SevenNet-0 (machine-learned potential) predicts that CrFeZnAl (P4mm) has a unit cell volume (4 atoms) of 51.14 Å³.
r2SCAN+rVV10 gives LuBi3O4Cl4 (Amm2) a unit cell volume of 436.6 Å³ and a number of atoms in the cell of 24.
PBEsol predicts that Rh2Ag3AuZn6 (I4mm) has a unit cell volume (24 atoms) of 348.1 Å³.
PET-OMAD-S (machine-learned potential) gives alpha-aluminium hydride a unit cell volume (hexagonal axes, Z = 6) of 193.1 Å³.